formula; symmetry; system; theory; result; measured
NbAs; #109; (110) plane strained biaxially by +2%, remaining dimensions unchanged; LDA; lowest optical phonon at the zone centre (negative if imaginary) 144.4 cm⁻¹; -
CoCuSn₂; #119; -; PBEsol; lowest optical phonon at the zone centre (negative if imaginary) 49.75 cm⁻¹; -
orthorhombic KNbO₃; -; -0.8% biaxial strain parallel to (010); r2SCAN; "lowest optical phonon at the zone centre (negative if imaginary) 114.2 cm⁻¹; mean electronic relative permittivity 4.903; long-wavelength refractive index (mean over directions) 2.214"; unstrained KNbO3 (Amm2): electronic permittivity = 4.69, refractive index = 2.23
NaNO₂; #44; -; PBEsol; lowest optical phonon at the zone centre (negative if imaginary) 130.9 cm⁻¹; -